According to r²SCAN, Sc3HfIr4 in I4/mmm (remark: elastically unstable) has a mass density of 13.3 g/cm^3. According to r2SCAN+rVV10, Se₀.₉₃As₀.₀₇ glass (remark: a learned potential made the glass) has a ρ of 4.19 g/cm^3. At the r2SCAN+rVV10 level, monoclinic As₄S₄ (arsenic(II) sulfide) in C2/c shows a mass density of 3.54 g/cm^3, a decomposition energy ΔEd (compound minus competing phases) of -8 meV atom⁻¹ and a cohesive energy per atom of 3.23 eV/atom. Experiment gives As4S4 (realgar, P21/c) a density of 3.56 g/cm³ (298 K). At the r2SCAN+rVV10 level, amorphous La58Hf42 oxide (remark: a learned potential made the glass) shows a ρ of 7.42 g/cm^3. At the r²SCAN level, tetragonal CuV in P4/mmm shows a mass density of 7.726 g/cm^3, a lattice parameter along the a axis of 2.492 angstrom and an avg. NN distance at the Cu site (12 neighbors) of 2.598 angstrom. At the r²SCAN level, tetragonal MoNb₄Te₄ in I4/m shows a mass density of 7.56 g/cm^3, a decomposition energy ΔEd (compound minus competing phases) of 12 meV atom⁻¹ and a cohesive energy per atom of 4.95 eV/atom. At the r²SCAN level, hexagonal Li₁₁O₆ in P6₃/mmc shows a mass density of 2.08 g/cm^3, a decomposition energy ΔEd (compound minus competing phases) of 48 meV atom⁻¹ and a cohesive energy per atom of 3.90 eV/atom. At the r²SCAN level, tetragonal BaPdTe in I4₁md shows a mass density of 6.947 g/cm^3, an average nearest-neighbor distance ⟨dNN⟩ of 2.987 angstrom, a lattice parameter along the a axis of 4.660 angstrom, a c of 16.35 angstrom and an avg. NN distance at the Ba site (12 neighbors) of 3.572 angstrom. According to r2SCAN+rVV10, rhombohedral LiSTeY in R3m has a mass density of 4.41 g/cm^3, a decomposition energy ΔEd (compound minus competing phases) of 41 meV atom⁻¹ and a cohesive energy per atom of 4.68 eV/atom. According to r²SCAN, LaCoHf2N4 in P2/c has a mass density of 9.69 g/cm^3, a decomposition energy ΔEd (compound minus competing phases) of 290 meV atom⁻¹ and a cohesive energy per atom of 6.33 eV/atom. According to r2SCAN+rVV10, gallium indium oxide glass (Ga₀.₆₆In₀.₃₄O₁.₅) (remark: a learned potential made the glass) has a ρ of 5.89 g/cm^3. At the r2SCAN+U level, tetragonal Bi₂CoFeO₆ in P4mm shows a mass density of 7.91 g/cm^3. At the r2SCAN+rVV10 level, Hf₀.₄Y₀.₂₈Ta₀.₂₇La₀.₀₅O₁.₉₇ glass (remark: a learned potential made the glass) shows a ρ of 7.90 g/cm^3. According to a learned potential, S₀.₇Ge₀.₂₁Si₀.₀₉ glass has a ρ of 2.098 g/cm^3, a number density of 31.409 atoms/nm³ and an average coordination number Z of 2.611. At the r2SCAN+U level, monoclinic Ni(ClO₃)₂ (nickel chlorate) in P2₁ shows a mass density of 3.05 g/cm^3 and a decomposition energy ΔEd (compound minus competing phases) of 74 meV atom⁻¹. According to r2SCAN+rVV10, triclinic Bi₄P₆Se₁₈ in P1̄ has a mass density of 5.45 g/cm^3, a decomposition energy ΔEd (compound minus competing phases) of -52 meV atom⁻¹ and a cohesive energy per atom of 3.11 eV/atom.